Calculated properties

| Formula | Symmetry | Case | Functional | Remark | Result |
|---|---|---|---|---|---|
| rhombohedral BaPb2Sc4O9 | R-3m | - | RS-DDH | - | calculated electronic band gap 3.5 eV |
| Cd3HgS2Te2 | P3m1 | (11-20) surface, 10.9 Å film | HSE06 hybrid DFT | - | surface ionization energy 5.7 eV |
| tetragonal Ba2Pd4CuSn3 | P-4m2 | - | r2SCAN meta-GGA | - | spectral width of the indefinite-permittivity range 0.00 eV; avg. Im ε_inter for λ from 800 to 2500 nm 32 |
| NiCrTiS4 | Imma | - | r2SCAN meta-GGA | - | shear elastic modulus 44 GPa; Young's modulus of elasticity 114 GPa |
| orthorhombic Pd2Pt3Zn | Fddd | - | r2SCAN meta-GGA | - | density of states at the Fermi level with spin-orbit coupling 1.02 per eV per atom |
| ScTaCo2Bi2 | Pmn21 | (100) surface, 4.3 Å film | HSE06 hybrid DFT | - | surface electron affinity χ 3.6 eV |
| tetragonal TiGa2 | I41/amd | (001) surface, 12.1 Å thick film | PET-MAD-S 1.6 (machine-learned potential) | - | surface formation energy 1.6 J/m^2 |
| triclinic K2MnSi3O8 | P1 | - | r2SCAN+U | - | mh at 5° to [100] 4.5 m_e; hole effective mass mh* at 7° from the b* axis 33 m_e |
| amorphous SiO2-B2O3-K2O (molar ratio 66.7:16.7:16.7) | - | - | r2SCAN+rVV10 | a learned potential made the glass | cv (harmonic, 100 K) 0.336 J/g·K; cv (harmonic, 150 K) 0.473 J/g·K; cv (harmonic, 200 K) 0.586 J/g·K; cv (harmonic, 250 K) 0.680 J/g·K; cv (harmonic, 300 K) 0.761 J/g·K; cv (harmonic, 400 K) 0.886 J/g·K |
| hexagonal Ca5V3O13 | P63/m | - | r2SCAN meta-GGA | - | relative change in magnetic moment per unit volumetric strain, (dM/M)/(dV/V) -0.05; incompressibility K 60.0 GPa |
| trigonal AgMnScBr6 | P-31c | - | r2SCAN+U+rVV10 | - | E_above_hull 21 meV atom⁻¹; density ρ 4.65 g cm⁻³ |
| orthorhombic Gd5Lu3O12 | I212121 | - | r2SCAN meta-GGA | - | E_above_hull 9 meV atom⁻¹; cohesion energy 7.12 eV/atom; density ρ 8.30 g cm⁻³ |
| tetragonal SrPd4Sn4 | I4/m | - | r2SCAN meta-GGA | - | calculated electronic band gap 0.0 eV |
| LiTaO3 | - | Ag migration by the interstitial mechanism, rhombohedral, charge +2, unpaired electrons: 1 | RPA+ on HSE06's orbitals | this method missed its lab check | ΔEm for migration in the (0 0 1) plane 1.70 eV |
| zincblende CdSe | F-43m | - | r2SCAN+rVV10 | - | mean Cd on-site force constant 89 N/m; mean Se on-site force constant 118 N/m |
| monoclinic RbPuIrO6 | C2/m | 193Ir Mössbauer effect | r2SCAN meta-GGA | - | Ir Mössbauer isomer shift with respect to iridium metal 0.40 mm/s |